Q: What does r2SCAN+rVV10 with HSE06 band edges give for La on Hg's site in HgCd7Te8 [F-43m] (in the growth that favours it most)?
A: The formation energy with Fermi level at valence band top (charge +1) is 0.90 eV and the formation energy with Fermi level at valence band top (charge 0) is 2.17 eV.

Q: What does r2SCAN with HSE06 band edges give for a vacant Mg site (Va_Mg) in MgZn2As2O8 [P21/c] (in the growth that favours it most) (remark: further charges may be stable)?
A: The formation energy with Fermi level at valence band top (charge +1) is 3.94 eV, the formation energy with Fermi level at valence band top (charge 0) is 5.03 eV, the formation energy with Fermi level at valence band top (charge -1) is 6.25 eV and the formation energy with Fermi level at valence band top (charge -2) is 8.57 eV.

Q: What does r2SCAN+rVV10 with HSE06 band edges give for interstitial H in Tc3Se4I [P21/c] (in the growth that favours it most)?
A: The formation energy with Fermi level at valence band top (charge +1) is 1.00 eV, the formation energy with Fermi level at valence band top (charge 0) is 2.12 eV and the formation energy with Fermi level at valence band top (charge -1) is 3.41 eV.

Q: What does r2SCAN with HSE06 band edges give for Al at an interstitial site (Al_i) in Si-I (in the growth that favours it most) (remark: further charges may be stable)?
A: The formation energy with Fermi level at valence band top (charge +3) is 2.87 eV, the formation energy with Fermi level at valence band top (charge +2) is 2.24 eV, the formation energy with Fermi level at valence band top (charge +1) is 2.22 eV and the formation energy with Fermi level at valence band top (charge 0) is 3.34 eV.

Q: What does r2SCAN with HSE06 band edges give for a vacant Mg site (Va_Mg) in ZnMg2SeS2 [Cmc21] (in the growth that favours it most)?
A: The formation energy with Fermi level at valence band top (charge +4) is 1.43 eV, the formation energy with Fermi level at valence band top (charge +3) is 0.80 eV, the formation energy with Fermi level at valence band top (charge +2) is 0.60 eV, the formation energy with Fermi level at valence band top (charge +1) is 2.14 eV, the formation energy with Fermi level at valence band top (charge 0) is 2.77 eV and the formation energy with Fermi level at valence band top (charge -1) is 3.59 eV.

Q: What does r2SCAN with HSE06 band edges give for Al substituting for Ge (Al_Ge) in Ag2GeS3 [Cmc21] (in the growth that favours it most)?
A: The formation energy with Fermi level at valence band top (charge +1) is 1.00 eV, the formation energy with Fermi level at valence band top (charge 0) is 1.05 eV and the formation energy with Fermi level at valence band top (charge -1) is 1.17 eV.

Q: What does r2SCAN with HSE06 band edges give for a vacant Ge site (Va_Ge) in CuLa3GeS7 [P63] (in the growth that favours it most)?
A: The formation energy with Fermi level at valence band top (charge +2) is 0.21 eV, the formation energy with Fermi level at valence band top (charge 0) is 2.17 eV, the formation energy with Fermi level at valence band top (charge -1) is 3.94 eV, the formation energy with Fermi level at valence band top (charge -2) is 4.82 eV and the formation energy with Fermi level at valence band top (charge -4) is 8.35 eV.

Q: What does r2SCAN+rVV10 with HSE06 band edges give for Te on Se's site in Zn2TeSe [Cm] (site 2a at 0.93 0 0.29, in the growth that favours it most)?
A: The formation energy with Fermi level at valence band top (charge 0) is -0.07 eV.

Q: What does r2SCAN with HSE06 band edges give for a native Sn interstitial (Sn_i) in γ-Sn3N4 (in equilibrium with the phases into which the crystal would decompose) (remark: further charges may be stable)?
A: The formation energy with Fermi level at valence band top (charge +2) is 2.65 eV, the formation energy with Fermi level at valence band top (charge +1) is 4.25 eV and the formation energy with Fermi level at valence band top (charge 0) is 5.88 eV.

Task: estimate the r2SCAN with HSE06 band edges result for a native Bi interstitial (Bi_i) in BiYO4 [P2/c] (in equilibrium with the phases into which the crystal would decompose) (remark: further charges may be stable).
Answer: formation energy with Fermi level at valence band top (charge +5) -3.08 eV, formation energy with Fermi level at valence band top (charge +4) -1.75 eV, formation energy with Fermi level at valence band top (charge +2) 1.58 eV and formation energy with Fermi level at valence band top (charge +1) 3.42 eV

Q: What does r2SCAN+rVV10 with HSE06 band edges give for a Pr substitutional on Ag in AuAgCl4 [C2/c] (in equilibrium with the host's decomposition products)?
A: The formation energy with Fermi level at valence band top (charge +2) is 0.17 eV, the formation energy with Fermi level at valence band top (charge +1) is 1.00 eV and the formation energy with Fermi level at valence band top (charge 0) is 2.53 eV.

Q: What does r2SCAN with HSE06 band edges give for F substituting for S (F_S) in Y2S3 [Pnma] (site 4c at 0.27 0.25 0.19, in the growth that favours it most)?
A: The formation energy with Fermi level at valence band top (charge +1) is -1.15 eV and the formation energy with Fermi level at valence band top (charge 0) is 0.28 eV.

Task: estimate the r2SCAN+rVV10 with HSE06 band edges result for Li at an interstitial site (Li_i) in alpha-V2O5 (in the growth that favours it most) (remark: further charges may be stable).
Answer: formation energy with Fermi level at valence band top (charge +1) -2.21 eV and formation energy with Fermi level at valence band top (charge 0) 0.64 eV

Task: estimate the r2SCAN with HSE06 band edges result for a vacant O site (Va_O) in wolframite-type VInO4 (site 4g at 0.29 0.4 0.04, in the growth that favours it most) (remark: further charges may be stable).
Answer: formation energy with Fermi level at valence band top (charge +2) -3.22 eV, formation energy with Fermi level at valence band top (charge +1) -0.80 eV and formation energy with Fermi level at valence band top (charge 0) 1.80 eV

Q: What does r2SCAN with HSE06 band edges give for Mo at an interstitial site (Mo_i) in diamond-cubic Ge (in the growth that favours it most)?
A: The formation energy with Fermi level at valence band top (charge +3) is 4.59 eV, the formation energy with Fermi level at valence band top (charge +2) is 4.09 eV, the formation energy with Fermi level at valence band top (charge +1) is 4.05 eV, the formation energy with Fermi level at valence band top (charge 0) is 4.39 eV and the formation energy with Fermi level at valence band top (charge -1) is 5.35 eV.

Task: estimate the r2SCAN with HSE06 band edges result for B vacancy in Ba3Si2B6O16 [P-1] (site 2i at 0.48 0.09 0.25, in the growth that favours it most) (remark: further charges may be stable).
Answer: formation energy with Fermi level at valence band top (charge -3) 12.67 eV

Q: What does r2SCAN with HSE06 band edges give for a native O interstitial (O_i) in kieserite (MgSO4·H2O) (in the growth that favours it most)?
A: The formation energy with Fermi level at valence band top (charge +2) is 1.21 eV, the formation energy with Fermi level at valence band top (charge +1) is 1.93 eV, the formation energy with Fermi level at valence band top (charge 0) is 3.15 eV, the formation energy with Fermi level at valence band top (charge -1) is 6.84 eV and the formation energy with Fermi level at valence band top (charge -2) is 11.17 eV.

Task: estimate the r2SCAN with HSE06 band edges result for a native O interstitial (O_i) in spinel Rh2ZnO4 (in the growth that favours it most) (remark: further charges may be stable).
Answer: formation energy with Fermi level at valence band top (charge 0) 2.80 eV, formation energy with Fermi level at valence band top (charge -1) 5.34 eV and formation energy with Fermi level at valence band top (charge -2) 7.52 eV

Q: What does r2SCAN with HSE06 band edges give for K on Ba's site in BaGeTeO6 [P312] (in the growth that favours it most)?
A: The formation energy with Fermi level at valence band top (charge 0) is 1.89 eV and the formation energy with Fermi level at valence band top (charge -1) is 3.12 eV.

Q: What does r2SCAN with HSE06 band edges give for S substituting for Cl (S_Cl) in BaCl2·H2O [Pnma] (site 4c at 0.38 0.25 0.83, in the growth that favours it most) (remark: further charges may be stable)?
A: The formation energy with Fermi level at valence band top (charge +3) is -0.10 eV, the formation energy with Fermi level at valence band top (charge 0) is 3.41 eV and the formation energy with Fermi level at valence band top (charge -1) is 5.84 eV.

Task: estimate the r2SCAN+rVV10 with HSE06 band edges result for Ge on P's site in AgP15 [P-1] (site 2i at 0.37 0.55 0.63, in the growth that favours it most).
Answer: formation energy with Fermi level at valence band top (charge +1) 0.57 eV, formation energy with Fermi level at valence band top (charge 0) 0.56 eV and formation energy with Fermi level at valence band top (charge -1) 1.24 eV

Task: estimate the r2SCAN with HSE06 band edges result for O on N's site in PtN2 [Pa-3] (in equilibrium with the phases into which the crystal would decompose).
Answer: formation energy with Fermi level at valence band top (charge 0) 1.34 eV and formation energy with Fermi level at valence band top (charge -1) 3.78 eV

Task: estimate the r2SCAN with HSE06 band edges result for Cl on O's site in AuOF [R-3] (in equilibrium with the phases into which the crystal would decompose) (remark: further charges may be stable).
Answer: formation energy with Fermi level at valence band top (charge 0) 2.39 eV and formation energy with Fermi level at valence band top (charge -1) 5.30 eV

Q: What does r2SCAN with HSE06 band edges give for N substituting for Se (N_Se) in α-InCuSe2 (in the growth that favours it most)?
A: The formation energy with Fermi level at valence band top (charge 0) is 3.06 eV and the formation energy with Fermi level at valence band top (charge -1) is 3.11 eV.